DFT-r2SCAN run on Ba2SiO4 (barium orthosilicate) in #11 finished: bulk modulus = 39 GPa
r2SCAN with HSE06 band edges run on ordered Hf0.75Ti0.25O2 in #2, substitutional N impurity at the O site, site 2i at 0.04 0.03 0.62, in the growth that favours it most (remark: further charges may be stable) finished: formation energy with Fermi level at valence band top (charge +3) = -1.57 eV, formation energy with Fermi level at valence band top (charge +1) = 1.06 eV, formation energy with Fermi level at valence band top (charge 0) = 2.74 eV, formation energy with Fermi level at valence band top (charge -1) = 4.16 eV
DFT-r2SCAN run on Nb2VFe3 in #194 (remark: metallic, and in good metals electrons carry most of the heat) finished: bulk over shear modulus = 2.04, longitudinal sound speed = 6.22 km/s, transverse sound speed = 3.39 km/s, mean sound speed = 3.78 km/s, Debye temperature = 467 K, minimum lattice thermal conductivity = 1.2 W/(m K)
r2SCAN+rVV10 run on K3AgSe2 in #167 finished: field gradient Vzz (Se) = 16.2 ×10²¹ V/m², field gradient's asymmetry (Se) = 0.00
DFT-PBEsol run on WMoRu5Ag in #38, +2.4% biaxial strain in the (001) plane, other dimensions held (remark: doubtful: the average over energy may be far from the value at the Fermi level itself, and can even change the other way) finished: density of states within about 0.2 eV of the Fermi level = 0.841 states/eV per atom
HSE06+D3(BJ) run on ordered In1.5Al0.5S3 in #8 finished: lowest optical phonon at the zone centre (negative if imaginary) = -44.24 cm⁻¹
DFT-HSE06 run on MoMnInC in #164, substitutional Mg impurity at the Mn site, 1 in 8 finished: density of states within about 0.4 eV of the Fermi level = 0.363 states/eV per atom, spin polarisation near the Fermi level = 1.44 %, net spin moment of the cell = 23.95 μB, largest spin moment on one atom = 3.748 μB
PBEsol+DMFT run on PdHBr6 in #12 finished: largest lasting moment of a d shell in the paramagnet = 0.024 μB, largest instantaneous moment of a d shell = 0.990 μB, mass enhancement of the quasiparticles = 1.004
r2SCAN+U+rVV10 run on Fr2VCl5F in #107 finished: nearest neighbours (V–F) = 1.77 Å, nearest neighbours (V–Cl) = 2.31 Å, nearest neighbours (Fr–Cl) = 3.60 Å
DFT-r2SCAN run on TiCuZn2 in P4/mmm finished: interband ε2 (3 eV) = 15, interband ε2 (5 eV) = 12
HISS run on Au2Cu in #12 finished: volume = 15.7 Å³ per atom
r2SCAN+rVV10 run on C2H6N6O2 in #9 finished: distance to the next valence band = 0.00 eV
DFT-r2SCAN run on Hf3Pd4In2 in #164 finished: electrons per atom (filled shells, In 5p) = 2.5, band centre from the Fermi level (filled shells, In 5p) = -3.08 eV
DFT-r2SCAN run on rock-salt CsF in Fm-3m, (210) surface, ending in CsF over CsF, from the bulk band edges finished: surface electron affinity = -0.37 eV
r2SCAN with HSE06 band edges run on ordered Sr0.5Ca0.5O in #141, substitutional La impurity at the Sr site, in the growth that favours it most (remark: further charges may be stable) finished: formation energy with Fermi level at valence band top (charge +2) = -3.76 eV, formation energy with Fermi level at valence band top (charge +1) = -4.07 eV, formation energy with Fermi level at valence band top (charge 0) = 0.93 eV
DFT-r2SCAN run on Ni2ZnAl2 in #127 finished: elastic constant (C11) = 235 GPa, elastic constant (C12) = 101 GPa, elastic constant (C13) = 113 GPa, elastic constant (C33) = 196 GPa, elastic constant (C44) = 98.7 GPa, elastic constant (C66) = 65.3 GPa